Calculated properties

## P63mc AlN(11-20) on Cmc21 Si2N2O(110)
r2SCAN+rVV10 results
ideal work of separation: 3.59 J/m2
minimum atom–atom distance between film and substrate: 1.73 Å
dipole-induced potential shift at the interface: -0.432 eV

## Bi<sub>2</sub>Se<sub>3</sub>O<sub>10</sub>(11-1) (C2/c) covered by K(110) (Im-3m), lattice match 2
r2SCAN+rVV10 results
remark: this method failed a lab check: work of separation
ideal work of separation: 1.85 J/m2

## La<sub>3</sub>AlTiSe<sub>7</sub> in #173
r2SCAN+rVV10 results
stiffness coefficient c<sub>11</sub>: 81.9 GPa
stiffness coefficient c<sub>12</sub>: 27.9 GPa
stiffness coefficient c<sub>13</sub>: 42.4 GPa
stiffness coefficient c<sub>33</sub>: 80.9 GPa
stiffness coefficient c<sub>44</sub>: 32.8 GPa

## Ta<sub>4</sub>Nb<sub>5</sub>W in #123
DFT-r2SCAN results
elastic shear modulus: 49.3 GPa
E: 136 GPa
ν: 0.38
crystal density: 12.8 g cm⁻³
bulk modulus −V(∂P/∂V): 197 GPa
universal anisotropy index (5G_V/G<sub>R</sub> + K<sub>V</sub>/K<sub>R</sub> − 6): 0.19

## Cu₂Ge₂LaSc in P3̄m1
DFT-r2SCAN results
bare conduction-electron plasma energy E<sub>p</sub>: 2.63 eV
minimum unscreened plasma energy over polarizations: 1.76 eV
position of the lowest plasmon resonance: 14.36 eV
opaque-surface solar absorptance α<sub>sol</sub>: 52 %
visible transmittance T<sub>vis</sub> at a film thickness of 10 nm: 26 %
spectral width of the hyperbolic regime: 0.00 eV

## crednerite (CuMnO<sub>2</sub>), T = 300 K
r2SCAN+U results
lattice thermal conductivity (κ<sub>l</sub>) along [100]: 10 W/(m K)
LTC along the b-axis: 28 W/(m K)
c-axis lattice thermal conductivity: 31 W/(m K)

## YCo4Si6 in I-42m
DFT-r2SCAN results
g(E<sub>F</sub>): 0.42 per eV per atom

## KCuAsO<sub>4</sub> in #82
DFT-HSE06 results
largest sphere-integrated Cu moment magnitude: 0.78 μ_B

## Na<sub>2</sub>Co(H<sub>2</sub>P<sub>2</sub>O<sub>7</sub>)<sub>2</sub>·4H<sub>2</sub>O in #11
r2SCAN+U+rVV10 results
energy above hull (E<sub>hull</sub>): 16 meV atom⁻¹
crystal density: 2.36 g cm⁻³

## TaMn3 in Fm-3m
DFT-r2SCAN results
elastic shear modulus: 66 GPa
E: 165 GPa

## Ba<sub>3</sub>Zn<sub>4</sub>Sn<sub>2</sub> in #12
DFT-r2SCAN results
stiffness coefficient c<sub>44</sub>: 25.4 GPa
stiffness coefficient c<sub>55</sub>: 15.5 GPa
stiffness coefficient c<sub>66</sub>: 23.7 GPa
stiffness coefficient c<sub>15</sub>: -9.0 GPa
stiffness coefficient c<sub>25</sub>: 4.7 GPa
stiffness coefficient c<sub>35</sub>: -6.1 GPa

## amorphous silicon yttrium oxynitride (Si<sub>0.7</sub>Y<sub>0.3</sub>O<sub>0.925</sub>N<sub>0.617</sub>)
DFT-r2SCAN results
remark: a learned potential made the glass
formation energy: -2.374 eV/atom